DFT results

We ran r²SCAN on Sc2InS4 (Fd-3m) and found that its phonon contribution to the entropy (T = 50 K) is 18.9 J/(mol K), its phonon contribution to the entropy (T = 100 K) is 62.3 J/(mol K), its phonon contribution to the entropy (T = 200 K) is 146.3 J/(mol K), its phonon contribution to the entropy (T = 298 K) is 207.2 J/(mol K), its phonon contribution to the entropy (T = 600 K) is 323.4 J/(mol K) and its phonon contribution to the entropy (T = 1000 K) is 411.6 J/(mol K).
We ran r²SCAN on OsGe2 (osmium digermanide) (C2/m) and found that its E_above_hull is 0.0 meV per atom, its cohesive energy is 5.35 eV atom⁻¹, its D(E_F) is 0.09 per eV per atom, its unrenormalized Sommerfeld coefficient γ_0 is 0.63 mJ/(mol K²), its ρ is 11.83 g/cm³ and its formation energy per atom including spin-orbit coupling is -0.040 eV atom⁻¹. As measured, it has a density of 11.9 g/cm³ (monoclinic, X-ray density).
We ran PBEsol+DMFT on ZrNbSn (0 0 1) (I4/mmm) (slab thickness = 15.4 Å) and found that its Sommerfeld coefficient γ is 4.254 mJ/(mol K²).
When LiRuO3 (11-20) (R-3c) (slab thickness = 7.6 Å) is calculated with PBEsol+DMFT, the Sommerfeld coefficient γ is 10.520 mJ/(mol K²).
We ran PBEsol+DMFT on TiS (P63/mmc) (at 3 GPa) and found that its Sommerfeld coefficient γ is 4.472 mJ/(mol K²).
We ran r²SCAN+rVV10 on SrCaY2Te4 (P2/m) and found that its E_above_hull is 38 meV per atom, its cohesive energy is 4.60 eV atom⁻¹, its D(E_F) is 0.44 per eV per atom, its unrenormalized Sommerfeld coefficient γ_0 is 8.32 mJ/(mol K²), its ρ is 5.43 g/cm³ and its formation energy per atom including spin-orbit coupling is -1.734 eV atom⁻¹.
When MgAu2Zn3 (Immm) is calculated with r²SCAN, the E_above_hull is 45 meV per atom, the cohesive energy is 2.44 eV atom⁻¹, the D(E_F) is 0.29 per eV per atom, the unrenormalized Sommerfeld coefficient γ_0 is 4.08 mJ/(mol K²), the ρ is 10.07 g/cm³ and the formation energy per atom including spin-orbit coupling is -0.294 eV atom⁻¹.
We ran r²SCAN on InGa6Sn2 (C2/m) and found that its E_above_hull is 131 meV per atom, its cohesive energy is 2.75 eV atom⁻¹, its D(E_F) is 0.36 per eV per atom, its unrenormalized Sommerfeld coefficient γ_0 is 7.56 mJ/(mol K²), its ρ is 6.17 g/cm³ and its formation energy per atom including spin-orbit coupling is 0.132 eV atom⁻¹.
When ZrTiNSe (R3m) is calculated with PBEsol+DMFT, the Sommerfeld coefficient γ is 6.056 mJ/(mol K²).
We ran r²SCAN on LaMoN3 (R3c) and found that its phonon contribution to the entropy (T = 50 K) is 9.0 J/(mol K), its phonon contribution to the entropy (T = 100 K) is 30.5 J/(mol K), its phonon contribution to the entropy (T = 200 K) is 72.5 J/(mol K), its phonon contribution to the entropy (T = 298 K) is 107.0 J/(mol K), its phonon contribution to the entropy (T = 600 K) is 182.0 J/(mol K) and its phonon contribution to the entropy (T = 1000 K) is 242.5 J/(mol K).
We ran PET-OMAD-S (machine-learned potential) on ScZrRh2 (Fm-3m) and found that its lowest zone-center optical phonon frequency (negative if imaginary) is 117.7 cm-1, its average linear CTE at room temperature is 10.36 ×10⁻⁶ K⁻¹, its mean Gruneisen parameter ⟨γ⟩ (300 K) is 2.047, its isobaric heat capacity C_p at room temperature is 97.04 J/(mol K) and its absolute entropy at 298.15 K is 145.68 J/(mol K).
We ran r²SCAN on Pa2CTe2 (C2/m) and found that its E_above_hull is 0.0 meV per atom, its cohesive energy is 5.93 eV atom⁻¹, its D(E_F) is 0.32 per eV per atom, its unrenormalized Sommerfeld coefficient γ_0 is 3.80 mJ/(mol K²), its ρ is 9.60 g/cm³ and its formation energy per atom including spin-orbit coupling is -0.962 eV atom⁻¹.
We ran r²SCAN on Sr2GaSn6 (Amm2) and found that its E_above_hull is 107 meV per atom, its cohesive energy is 3.20 eV atom⁻¹, its D(E_F) is 0.29 per eV per atom, its unrenormalized Sommerfeld coefficient γ_0 is 6.12 mJ/(mol K²), its ρ is 5.95 g/cm³ and its formation energy per atom including spin-orbit coupling is -0.313 eV atom⁻¹.
When half-Heusler NbCoSb is calculated with r²SCAN, harmonic, at constant volume, the constant-volume heat capacity at 298 K (r2SCAN, harmonic approximation) is 71.1 J/(mol K).
We ran GGA-PBEsol on BaSb (C2/m) and found that its lowest zone-center optical phonon frequency (negative if imaginary) is 53.50 cm-1, its average linear CTE at room temperature is 17.22 ×10⁻⁶ K⁻¹, its mean Gruneisen parameter ⟨γ⟩ (300 K) is 1.503, its isobaric heat capacity C_p at room temperature is 50.70 J/(mol K) and its absolute entropy at 298.15 K is 100.24 J/(mol K).
We ran r²SCAN on In9Sn2Bi (P4/mmm) and found that its cohesive energy is 2.47 eV atom⁻¹, its D(E_F) is 0.44 per eV per atom, its unrenormalized Sommerfeld coefficient γ_0 is 12.6 mJ/(mol K²), its ρ is 7.52 g/cm³ and its formation energy per atom including spin-orbit coupling is 0.061 eV atom⁻¹.
We ran GGA-PBEsol on YSc3P4 (Pm-3m) and found that its average linear CTE at room temperature is 9.553 ×10⁻⁶ K⁻¹, its mean Gruneisen parameter ⟨γ⟩ (300 K) is 1.472, its isobaric heat capacity C_p at room temperature is 180.08 J/(mol K) and its absolute entropy at 298.15 K is 195.20 J/(mol K).
When RbVCl3 (P63/mmc) is calculated with r²SCAN+U+rVV10, the constant-volume heat capacity at 50 K is 45.5 J/(mol K), the constant-volume heat capacity at 100 K is 82.0 J/(mol K), the constant-volume heat capacity at 200 K is 109.5 J/(mol K), the constant-volume heat capacity at 298 K is 117.5 J/(mol K), the constant-volume heat capacity at 600 K is 123.0 J/(mol K) and the constant-volume heat capacity at 1000 K is 124.0 J/(mol K).
We ran r²SCAN on SrMg10Zn2 (Fmmm) and found that its E_above_hull is 20 meV per atom, its cohesive energy is 1.75 eV atom⁻¹, its D(E_F) is 0.37 per eV per atom, its unrenormalized Sommerfeld coefficient γ_0 is 11.3 mJ/(mol K²) and its ρ is 2.58 g/cm³.
We ran r²SCAN on TaNbAs2P2 (Cm) and found that its lowest zone-center optical phonon frequency (negative if imaginary) is 144.3 cm-1, its average linear CTE at room temperature is 6.137 ×10⁻⁶ K⁻¹, its mean Gruneisen parameter ⟨γ⟩ (300 K) is 1.276, its isobaric heat capacity C_p at room temperature is 135.24 J/(mol K) and its absolute entropy at 298.15 K is 153.84 J/(mol K).
We ran r²SCAN+rVV10 on La2AuSb (Cmcm) and found that its E_above_hull is 97 meV per atom, its cohesive energy is 4.86 eV atom⁻¹, its D(E_F) is 0.64 per eV per atom, its unrenormalized Sommerfeld coefficient γ_0 is 6.00 mJ/(mol K²), its ρ is 7.94 g/cm³ and its formation energy per atom including spin-orbit coupling is -1.110 eV atom⁻¹.
When Hf2IrGe2 (C2/m) is calculated with r²SCAN, the E_above_hull is 42 meV per atom, the cohesive energy is 6.29 eV atom⁻¹, the D(E_F) is 0.44 per eV per atom, the unrenormalized Sommerfeld coefficient γ_0 is 5.15 mJ/(mol K²), the ρ is 13.07 g/cm³ and the formation energy per atom including spin-orbit coupling is -0.771 eV atom⁻¹.
When amorphous hafnium titanium scandium oxide (Ti/(Hf+Ti+Sc) = 0.15, Sc/(Hf+Ti+Sc) = 0.11) is calculated with r²SCAN+rVV10 (remark: a learned potential made the glass), the vibrational contribution to the entropy at room temperature is 2.32 k_B per atom and the zero-point energy is 69.3 meV per atom.
When MgSeO (P213) is calculated with GGA-PBEsol, the orientationally averaged electronic relative permittivity ε_r,∞ is 8.137, the average linear CTE at room temperature is 12.60 ×10⁻⁶ K⁻¹, the mean Gruneisen parameter ⟨γ⟩ (300 K) is 1.312, the isobaric heat capacity C_p at room temperature is 65.91 J/(mol K), the absolute entropy at 298.15 K is 75.90 J/(mol K) and the static refractive index n(0) averaged over directions is 2.853.